Computed values

Formula & Symmetry & Functional & Result \\
\hline
Ni4Si3 & Pnma & r²SCAN & unit cell volume (Z = 4) 320.0 Å³ \\
TmCu3I6 (thulium copper iodide) & P-31m & r2SCANh & volume of the unit cell 679.8 Å³; number of formula units Z 2; volume per atom 33.99 Å³ \\
Ta3Nb2WC6 (tantalum niobium tungsten carbide) & P-62m & PBEsol & unit cell volume (12 atoms) 133.5 Å³ \\
Sr2RhAuN (strontium rhodium gold nitride) & P4/mmm & PET-OMat-S (machine-learned potential) & volume of the conventional unit cell (5 atoms) 112.0 Å³; volume per atom 22.40 Å³ \\
HfV2C2 (hafnium vanadium carbide) & R-3m & r²SCAN & unit cell volume (hexagonal axes, 15 atoms) 173.7 Å³; volume per atom 11.58 Å³ \\
Mg3Nb2O8 (magnesium niobium oxide) & C2/c & r²SCAN & cell volume V 572.5 Å³; number of atoms in the cell 52 \\
K2Zn3S4 (potassium zinc sulfide) & Ibam & r²SCAN & cell volume 819.7 Å³; number of formula units Z 4; volume per atom 22.77 Å³ \\
rhombohedral AgO3Ta & R3c & MACE-MPA-0+D3(BJ) (machine-learned potential) & volume of the unit cell (hexagonal axes, 30 atoms) 367.8 Å³ \\